Computed values

a dielectric-dependent hybrid with spin–orbit coupling gives the Y$_{0.5}$La$_{0.5}$ScO$_3$/Bi$_{0.5}$Y$_{0.5}$ScO$_3$ interface grown on SrTiO$_3$(001) a ΔE$_v$ (first layer relative to the second layer) of -0.922 eV, a computed energy gap of the first layer of 6.366 eV and a computed energy gap of the second layer of 4.160 eV.
a dielectric-dependent hybrid with spin–orbit coupling predicts that the β-Ga1.5Al0.5O3/β-AlGaO3 interface grown on β-Ga1.5Al0.5O3(−201) (remark: this method failed a lab check: barrier for holes) has a ΔE$_v$ (first layer relative to the second layer) of 0.166 eV.
HSE06 with spin–orbit coupling predicts that the InP$_{0.625}$As$_{0.375}$/Zn$_{0.125}$Cd$_{0.6875}$Mg$_{0.1875}$Se interface grown on GaSb(110) has a ΔE$_v$ (first layer relative to the second layer) of 0.764 eV, a computed energy gap of the first layer of 0.579 eV and a computed energy gap of the second layer of 1.70 eV.
HSE06 with spin–orbit coupling predicts that the Hg$_{0.1875}$Cd$_{0.8125}$S$_{0.5625}$Te$_{0.4375}$/GaSb interface grown on GaSb(110) has a ΔE$_v$ (first layer relative to the second layer) of -1.029 eV, a computed energy gap of the first layer of 1.021 eV and a computed energy gap of the second layer of 0.593 eV.
HSE06 with spin–orbit coupling predicts that the Zn$_{0.0625}$Cd$_{0.9375}$S$_{0.75}$Se$_{0.25}$/InP interface grown on InP(110) has a ΔE$_v$ (first layer relative to the second layer) of -0.727 eV, a computed energy gap of the first layer of 1.898 eV and a computed energy gap of the second layer of 1.384 eV.
a dielectric-dependent hybrid with spin–orbit coupling predicts that the β-Ga$_{1.75}$Al$_{0.25}$O$_3$/β-Al$_{0.75}$In$_{0.5}$Ga$_{0.75}$O$_3$ interface grown on β-Ga$_2$O$_3$(010) (remark: this method failed a lab check: barrier for holes) has a ΔE$_v$ (first layer relative to the second layer) of -0.016 eV.
HSE06 with spin–orbit coupling predicts that the Ga$_{0.6875}$Al$_{0.3125}$Sb/In$_{0.1875}$Al$_{0.8125}$As$_{0.5625}$Sb$_{0.4375}$ interface grown on GaSb(001) has a ΔE$_v$ (first layer relative to the second layer) of 0.476 eV, a computed energy gap of the first layer of 0.984 eV and a computed energy gap of the second layer of 1.355 eV.
HSE06 with spin–orbit coupling gives the In$_{0.1875}$Ga$_{0.8125}$As$_{0.75}$Sb$_{0.25}$/CdS interface grown on InP(110) a ΔE$_v$ (first layer relative to the second layer) of 1.685 eV, a computed energy gap of the first layer of 0.538 eV and a computed energy gap of the second layer of 2.087 eV.